First-principles data

At the MACE-MPA-0 (machine-learned potential) level, LaBiO4 in C2/c shows a unit cell volume (24 atoms) of 366.2 Å³. At the r2SCAN+SOC level, Mg4LaAl3 in P4/mmm shows a conventional cell volume (8 atoms) of 192.9 Å³. At the PET-OMAD-S (machine-learned potential) level, Si5C in Fmmm shows a cell volume V of 854.9 Å³ and a number of atoms in the cell of 48. At the DFT (LDA) level, La2AsTe in R-3m shows a conventional cell volume (hexagonal axes, Z = 3) of 359.3 Å³ and a volume per atom of 29.94 Å³. According to DFT-r2SCAN, HfTi5Ga6 in Immm has a conventional cell volume of 381.5 Å³ and a number of atoms in the cell of 24. At the DFT-r2SCAN level, Ta8Ge in I4/mmm shows a unit cell volume (18 atoms) of 318.6 Å³ and a volume per atom of 17.70 Å³. According to EAM (force field), fluorite-type Al2Cu in Fm-3m has a volume of the conventional unit cell of 204.2 Å³, a number of formula units Z of 4 and a volume per atom of 17.02 Å³. At the r2SCAN+SOC level, Pb3Ge2Sn in P3m1 (remark: doubtful: it relaxed to a cell whose proportions differ from the given one's by over 8%) shows a cell volume of 408.6 Å³ and a number of formula units Z of 2. At the PET-OMat-S (machine-learned potential) level, wurtzite InSb in P63mc shows a unit-cell volume of 146.1 Å³, a number of atoms in the cell of 4 and a volume per atom of 36.53 Å³. According to MS1, NbTa2Mo6 in P-31m has a unit cell volume (Z = 1) of 145.6 Å³ and a volume per atom of 16.17 Å³. At the DFT-PBE level, tetragonal LiInO2 shows a unit cell volume (Z = 4) of 185.1 Å³ and a volume per atom of 11.57 Å³. At the DFT-HSE06 level, CuPN2 in I-42d shows a unit cell volume (Z = 4) of 153.6 Å³ and a volume per atom of 9.600 Å³. At the DFT-r2SCAN level, Y3AgIn in Cmcm shows a volume of the conventional unit cell (Z = 4) of 541.4 Å³. At the DFT-HSE06 level, Yb2AgPtSb2 in P-4m2 shows a unit-cell volume (Z = 1) of 151.6 Å³ and a volume per atom of 25.27 Å³. At the SevenNet-0 (machine-learned potential) level, Ce2BiO2 in I4/mmm shows a volume of the conventional unit cell of 212.7 Å³ and a number of atoms in the cell of 10. According to DFT-r2SCAN, Pd2PtCdIn2 in Pmc21 has a unit cell volume of 208.4 Å³ and a number of atoms in the cell of 12. At the r2SCAN+U level, Li2NiMoO4 in C2/c shows a cell volume (32 atoms) of 301.4 Å³. At the DFT-r2SCAN level, rutile-type WO2 shows a unit cell volume (6 atoms) of 65.96 Å³ and a volume per atom of 10.99 Å³. At the MACE-MPA-0 (machine-learned potential) level, In2NAs in P-4m2 shows a cell volume of 87.29 Å³ and a number of formula units Z of 1. At the r2SCAN+rVV10 level, NbNiGe in I4/mmm shows a cell volume V (12 atoms) of 169.6 Å³. At the r2SCAN+rVV10 level, NbF4 in Immm shows a unit-cell volume of 267.6 Å³ and a number of atoms in the cell of 20. According to r2SCAN+D3(BJ), CsRbKP in F-43m has a conventional cell volume of 549.7 Å³, a number of atoms in the cell of 16 and a volume per atom of 34.35 Å³. According to PET-MAD-S 1.6 (machine-learned potential), AgSn2As2 in R-3m has a conventional cell volume (hexagonal axes) of 357.2 Å³ and a number of atoms in the cell of 15. According to DFT-PBEsol, Fe4Co2PdNi in P4mm has a unit cell volume (Z = 1) of 92.36 Å³. According to DFT-r2SCAN, švenekite (CaH4As2O8) has a conventional cell volume (Z = 2) of 325.8 Å³ and a volume per atom of 10.86 Å³. According to r2SCAN+rVV10, WMo2O8 in Cmmm has a unit-cell volume of 290.4 Å³ and a number of atoms in the cell of 22. According to B1WC, KSr2InBr6 in R3 has a unit-cell volume (hexagonal axes, Z = 3) of 1135 Å³ and a volume per atom of 37.82 Å³. According to PBE+D3, pseudo-hollandite TlCr5Se8 (remark: D3 may have made this false) has a volume of the unit cell (Z = 2) of 588.0 Å³. At the DFT-PBEsol level, Cu5Au5Sn2 in P2 shows a unit cell volume of 186.1 Å³ and a number of atoms in the cell of 12. At the r2SCAN+U level, Rb2KFeF5 in Imm2 shows a unit cell volume (18 atoms) of 337.3 Å³ and a volume per atom of 18.74 Å³. At the DFT-PBEsol level, TaNbSb2 in Cc shows a cell volume (32 atoms) of 661.7 Å³. At the CHGNet 0.3.0 (machine-learned potential) level, SrCuSeF in P4/nmm shows a unit-cell volume (8 atoms) of 150.0 Å³.